HfSTe (P21/m) by RPA@r2SCAN → energy difference ΔE with respect to the R3̄m phase -10.66 meV per atom